Compound; Symmetry; Theory; Result
SrLaZnRuO6; Pc; r2SCAN meta-GGA; "elastic constant C44 77.9 GPa; elastic constant C55 74.7 GPa; elastic constant C66 51.9 GPa; elastic constant C15 -4.8 GPa; elastic constant C25 -0.1 GPa; elastic constant C35 1.6 GPa"
NiTiO3; P1; r2SCAN+U; "elastic constant C45 -3.1 GPa; elastic constant C46 -2.4 GPa; elastic constant C56 4.5 GPa"
Sc6CuAl5; Cmmm; r2SCAN meta-GGA; "elastic constant C44 88.7 GPa; elastic constant C55 92.3 GPa; elastic constant C66 11.2 GPa"
ZnMnGa4Se8; P-4; r2SCAN+rVV10; elastic constant C16 1.2 GPa
titanium(III) sulfate; P-1; r2SCAN+U; "elastic constant C45 -0.1 GPa; elastic constant C46 -0.2 GPa; elastic constant C56 -8.2 GPa"
La2NiCuGe2; P-6m2; r2SCAN meta-GGA; "elastic constant C11 148 GPa; elastic constant C12 76.1 GPa; elastic constant C13 53.1 GPa; elastic constant C33 133 GPa; elastic constant C44 42.0 GPa"
Ca2NiCoN2; Pmmm; r2SCAN meta-GGA; "elastic constant C44 44.9 GPa; elastic constant C55 42.6 GPa; elastic constant C66 35.7 GPa"
Sr2Cu3ZnGe4; P-4m2; r2SCAN meta-GGA; "elastic constant C11 128 GPa; elastic constant C12 39.2 GPa; elastic constant C13 58.7 GPa; elastic constant C33 125 GPa; elastic constant C44 46.4 GPa; elastic constant C66 38.7 GPa"